Computed values

| crystal | symmetry | functional | volume of the unit cell (Z = 2) [Å³] |
|---|---|---|---|
| CsMgBi | P4/nmm, No. 129 | PBE | 239.1 |